Computed values

crystal & symmetry & method & remark & net magnetic moment [μB per formula unit] \\
\hline
WOBr$_3$ & P4$_2$/mnm & r²SCAN & - & 0.00 \\
SbNH$_3$Cl$_5$ & P1 & r²SCAN+D4 & - & 0.00 \\
Ba4GaSn3 & Pmm2 & r²SCAN & the magnetic order is undecided & 0.50 \\
intermetallic ScAl$_3$ & I4/mmm & r²SCAN & - & 0.00 \\
Sr2ZrRuO6 & I4/m & SCAN & - & 0.00 \\
NdGaO3 & R-3c & r²SCAN+rVV10 & other calculations of this phase find no net moment & 3.0 \\
intermetallic Mn$_2$Co & P-3m1 & GGA-PBEsol & doubtful; other calculations of this phase find no net moment & 4.76 \\
Ba3Si6O12N2 & P-3 & HSE & - & 0.00 \\
Cs$_4$K$_2$(O$_2$)$_3$ & Immm & r²SCAN & - & 0.00 \\
MnI2 & P-3m1 & r²SCAN+U+rVV10 & - & 0.00 \\
cesium lithium cobalt selenide (CsLiCoSe$_2$) & I-4m2 & r²SCAN+rVV10 & - & 0.00 \\
intermetallic Ti$_2$Nb$_3$Re$_2$Cu & P4/mmm & r²SCAN & - & 0.71 \\
NOF$_3$ & P6$_3$mc & r²SCAN+D4 & - & 0.00 \\
barium zinc oxide (BaZnO$_2$) & P3$_1$21 & HSE & - & 0.00 \\
intermetallic TaMnFeRu & F-43m & r²SCAN & - & 0.00 \\
rubidium iron oxide (RbFeO$_2$) & P4$_2$/ncm & r²SCAN+U & - & 0.00 \\
rubidium rhodium hydride (Rb$_2$RhH$_5$) & P4$_2$nm & r²SCAN & - & 0.00 \\
HSi2O3Cl & Cm & optB86b-vdW & - & 0.00 \\
palladium aluminum chromium oxide (PdAlCrO$_6$) & P4$_2$nm & r²SCAN & - & 0.00 \\
actinium chromium oxide (AcCrO$_3$) & Pm-3m & r²SCAN+U & - & 0.00 \\
TeO$_2$ & I4$_1$/amd & HSE & - & 0.00 \\
intermetallic Sc$_5$Co$_4$Ni & P4/mmm & DFT-LDA & - & 0.00 \\
intermetallic VFeAl$_4$ & P4/mmm & r²SCAN & - & 0.00 \\
In3CrF6 & Fm-3m & r²SCAN+U & - & 0.00 \\